Calculated properties

With PBE+D3(BJ), we obtain for B4NPAs2 (Pmm2) a volume of the unit cell of 118.0 Å³ and a number of formula units Z of 1.
Calculations on zinc-blende SiGe with LDA yield a cell volume of 164.7 Å³ and a number of formula units Z of 4.
Calculations on orthorhombic Be₂AsN₃ (Cmc2₁) with HSE yield a conventional cell volume (Z = 4) of 204.0 Å³ and a volume per atom of 8.500 Å³.
Calculations on cubic TaCo₄Cu (F4̄3m) with r²SCAN yield a unit-cell volume of 289.4 Å³ and a number of atoms in the cell of 24.
With HSE06+D3, we obtain for rhombohedral CdAl₄Sb₄S (R3m) a conventional cell volume (hexagonal axes, Z = 3) of 823.5 Å³ and a volume per atom of 27.45 Å³.
Calculations on hexagonal TiZrSnC (P6̄m2) with GGA-PBEsol yield a unit cell volume of 128.6 Å³, a number of formula units Z of 2 and a volume per atom of 16.07 Å³.
With r²SCAN, we obtain for hexagonal MgMn₆Sn₆ (P6/mmm) a unit cell volume (Z = 1) of 254.2 Å³.
With MACE-MPA-0 (machine-learned potential), we obtain for orthorhombic zinc metastannate (Amm2) a unit cell volume of 173.3 Å³, a number of formula units Z of 2 and a volume per atom of 17.33 Å³.
With r²SCAN, we obtain for tetragonal Cr₈B₃C (P422) a cell volume V (Z = 1) of 109.2 Å³.
With r2SCAN+U, we obtain for GeMo2O6 (Pnnm) a conventional cell volume (18 atoms) of 193.7 Å³.
Calculations on SrSn2Sb2 (R-3m) with GGA-PBEsol yield a conventional cell volume (hexagonal axes) of 543.8 Å³, a number of atoms in the cell of 15 and a volume per atom of 36.25 Å³.
With GGA-PBEsol, we obtain for LaYP2O8 (I-4m2) a conventional cell volume of 305.9 Å³, a number of formula units Z of 2 and a volume per atom of 12.75 Å³.
Calculations on AlAsO4 (Cmmm) with r²SCAN yield a conventional cell volume of 107.4 Å³ and a number of atoms in the cell of 12.
Calculations on tetragonal LiLaTa₂O₇ (I4̄m2) with r²SCAN yield a volume of the unit cell (Z = 2) of 297.0 Å³.
With PET-MAD-S 1.6 (machine-learned potential), we obtain for tetragonal CdPbSe₂ (P4̄m2) a unit cell volume of 136.3 Å³ and a number of formula units Z of 1.
Calculations on Mg3Cu2Zn2P4 (P-3m1) with r²SCAN yield a unit cell volume (Z = 1) of 178.4 Å³.